Calculated properties

## ZrTiNi4 (F-43m)
DFT (r2SCAN) results
conventional cell volume: 312.2 Å³
number of formula units Z: 4

## KAuSe2 (P4/mbm)
PET-MAD-S 1.6 (machine-learned potential) results
conventional cell volume: 223.4 Å³
number of formula units Z: 2
volume per atom: 27.93 Å³

## GaAlB2Sb4 (Amm2)
DFT (r2SCAN) results
conventional cell volume (16 atoms): 373.9 Å³
volume per atom: 23.37 Å³

## TaSnS2Se2 (C2/m)
r2SCAN+rVV10 results
conventional cell volume (Z = 2): 270.4 Å³

## NbZr2Al3N6 (P3m1)
MACE-MPA-0 (machine-learned potential) results
conventional cell volume (12 atoms): 123.2 Å³

## C3H5CuN4S (P21/c)
r2SCAN+rVV10 results
conventional cell volume (56 atoms): 565.6 Å³
volume per atom: 10.10 Å³

## Ho16Ga31Sb (Cm)
hybrid DFT (HSE06) results
conventional cell volume (96 atoms): 1998 Å³

## KAu3In4 (P4/mmm)
DFT (r2SCAN) results
conventional cell volume (8 atoms): 200.8 Å³

## Ti3Pd5 (P4/mmm)
DFT (r2SCAN) results
conventional cell volume: 122.8 Å³
number of atoms in the cell: 8

## InGa2Te2Se (Cm)
HSE06+D3 results
conventional cell volume: 745.3 Å³
number of atoms in the cell: 24

## Ga2GeSb (I-42d)
DFT (r2SCAN) results
conventional cell volume: 413.0 Å³
number of formula units Z: 4

## Ti3Ru4Al (I4/mmm)
PET-OMAD-S (machine-learned potential) results
conventional cell volume: 221.5 Å³
number of atoms in the cell: 16

## AcBi2NiReO9 (P21)
r2SCAN+U results
conventional cell volume (28 atoms): 390.0 Å³

## InGa2N3 (C2221)
DFT-PBEsol results
conventional cell volume (Z = 4): 303.0 Å³

## Cd2HgS3 (P63mc)
PET-OMat-S (machine-learned potential) results
conventional cell volume (12 atoms): 317.4 Å³
volume per atom: 26.45 Å³

## Cs3At2IBr3Cl3 (Cm)
DFT (r2SCAN) results
conventional cell volume (Z = 2): 949.0 Å³

## face-centered cubic Ag
MS-B86bl results
conventional cell volume (4 atoms): 68.75 Å³
volume per atom: 17.19 Å³

## Y3LuO6 (R3)
DFT-PBE results
conventional cell volume (hexagonal axes, 30 atoms): 433.7 Å³
volume per atom: 14.46 Å³

## In2Ga (I4/mmm)
PET-OMAD-S (machine-learned potential) results
conventional cell volume (Z = 2): 138.5 Å³

## Ca3Al2Te6 (R3)
DFT (r2SCAN) results
conventional cell volume (hexagonal axes, Z = 3): 1268 Å³

## ZrGeO4 (Pmma)
DFT-PBEsol results
conventional cell volume (12 atoms): 149.2 Å³

## Ag3NiNbO5 (P2/c)
r2SCAN+U results
conventional cell volume (Z = 8): 1095 Å³

## Y2NiAuAl6 (P4mm)
DFT (r2SCAN) results
conventional cell volume: 185.8 Å³
number of atoms in the cell: 10
volume per atom: 18.58 Å³

## Na3ScBr6 (C2)
r2SCAN+rVV10 results
conventional cell volume (20 atoms): 573.6 Å³
volume per atom: 28.68 Å³

## Mn2Ni4GaAl (P4/mmm)
DFT (r2SCAN) results
conventional cell volume: 95.84 Å³
number of formula units Z: 1

## triclinic BiNiO3
r2SCAN+U results
conventional cell volume (Z = 4): 236.6 Å³
volume per atom: 11.83 Å³

## HfO2 (C2/m)
LDA+U results
conventional cell volume (18 atoms): 250.2 Å³

## SrLaVO4 (I4mm)
SevenNet-0 (machine-learned potential) results
conventional cell volume (14 atoms): 196.1 Å³

## MgLaY (I4mm)
PET-MAD-S 1.6 (machine-learned potential) results
conventional cell volume (Z = 8): 754.6 Å³

## InAlP2 (P-4m2)
PET-MAD-S 1.6 (machine-learned potential) results
conventional cell volume: 91.86 Å³
number of formula units Z: 1

## 3C-AlN
hybrid DFT (HSE06) results
conventional cell volume (Z = 4): 83.20 Å³

## BeAl2SiN4 (Pc)
DFT (r2SCAN) results
conventional cell volume (16 atoms): 149.6 Å³
volume per atom: 9.350 Å³